| crystal | space group | theory | result |
|---|---|---|---|
| D019 MoIr3 | - | r²SCAN | resistivity times mean free path along worst axis 9.55 ×10⁻¹⁶ Ω m² |
| Hf4NiP | P4/mcc | r²SCAN | resistivity times mean free path along worst axis 22.0 ×10⁻¹⁶ Ω m² |
| Sc6IrCu5 | Cmmm | r²SCAN | resistivity times mean free path along worst axis 14.4 ×10⁻¹⁶ Ω m² |
| Zr2Fe2Ge2C | C2/m | r²SCAN | resistivity times mean free path along worst axis 38.0 ×10⁻¹⁶ Ω m² |
| ZrRh2Pt | P4/mmm | r²SCAN | resistivity times mean free path along worst axis 9.45 ×10⁻¹⁶ Ω m² |
| FrV2Cl8 | C2/m | r2SCAN+U+rVV10 | resistivity times mean free path along worst axis 477 ×10⁻¹⁶ Ω m²; spin polarisation of current 100 % |
| BaAg2AuZn | Imm2 | r²SCAN | resistivity times mean free path along worst axis 17.4 ×10⁻¹⁶ Ω m² |
| Ba3Zn11 | Immm | r²SCAN | resistivity times mean free path along worst axis 25.0 ×10⁻¹⁶ Ω m² |
| La6CuAs2 | P-62m | r2SCAN+rVV10 | resistivity times mean free path along worst axis 30.1 ×10⁻¹⁶ Ω m²; spin polarisation of current -4 % |
| YPd2Au5 | Pbam | r²SCAN | resistivity times mean free path along worst axis 31.7 ×10⁻¹⁶ Ω m² |
| CaLa2YBi4 | P2/m | r2SCAN+rVV10 | resistivity times mean free path along worst axis 39.4 ×10⁻¹⁶ Ω m² |
| La8CoRh2Cu | P2/m | r²SCAN | resistivity times mean free path along worst axis 33.5 ×10⁻¹⁶ Ω m²; spin polarisation of current -3 % |
| Zr2Mo3Ge4 | P2_1/c | r²SCAN | resistivity times mean free path along worst axis 22.8 ×10⁻¹⁶ Ω m² |
| Mg4PdCu2 | R-3m | r²SCAN | resistivity times mean free path along worst axis 12.8 ×10⁻¹⁶ Ω m² |
| VGaAl2 | I4/mmm | r²SCAN | resistivity times mean free path along worst axis 95.9 ×10⁻¹⁶ Ω m² |
| LaCu4 | I4/mmm | r²SCAN | resistivity times mean free path along worst axis 11.5 ×10⁻¹⁶ Ω m² |
| ScRhInAl4 | P4/mmm | r²SCAN | resistivity times mean free path along worst axis 25.5 ×10⁻¹⁶ Ω m² |
| Hf4VRu5 | P4/mmm | r²SCAN | resistivity times mean free path along worst axis 33.4 ×10⁻¹⁶ Ω m² |
| YZrZn3 | Cmcm | r²SCAN | resistivity times mean free path along worst axis 38.8 ×10⁻¹⁶ Ω m² |
| Ba2Pt5Au12 | R-3m | r²SCAN | resistivity times mean free path along worst axis 22.4 ×10⁻¹⁶ Ω m² |
| V2IrB2 | Pnnm | r²SCAN | resistivity times mean free path along worst axis 20.5 ×10⁻¹⁶ Ω m² |
| YAuIn | P6_3/mmc | r²SCAN | resistivity times mean free path along worst axis 15.8 ×10⁻¹⁶ Ω m² |
| La3Rh3Ga2 | Cmcm | r²SCAN | resistivity times mean free path along worst axis 58.8 ×10⁻¹⁶ Ω m² |
| MgZn3Al | P2_1/m | r²SCAN | resistivity times mean free path along worst axis 14.1 ×10⁻¹⁶ Ω m² |
| Ba2MgPd3Sb4 | P-4m2 | r2SCAN+rVV10 | resistivity times mean free path along worst axis 57.4 ×10⁻¹⁶ Ω m² |
| TiMoN2 | P4/mmm | r²SCAN | resistivity times mean free path along worst axis 7.58 ×10⁻¹⁶ Ω m² |
| CaMnAl11 | C2/m | r²SCAN | resistivity times mean free path along worst axis 30.0 ×10⁻¹⁶ Ω m² |
| Sc5Ni2 | Ibam | r²SCAN | resistivity times mean free path along worst axis 38.2 ×10⁻¹⁶ Ω m² |
| Ca2RhCu3 | R-3m | r²SCAN | resistivity times mean free path along worst axis 18.4 ×10⁻¹⁶ Ω m² |
| Pr2Pd2Pb | P4/mbm | r²SCAN | resistivity times mean free path along worst axis 21.4 ×10⁻¹⁶ Ω m² |
| Sr2AgAu3Zn4 | P-4m2 | r²SCAN | resistivity times mean free path along worst axis 23.6 ×10⁻¹⁶ Ω m² |
| Ti4IrIn | C2/m | r²SCAN | resistivity times mean free path along worst axis 42.2 ×10⁻¹⁶ Ω m² |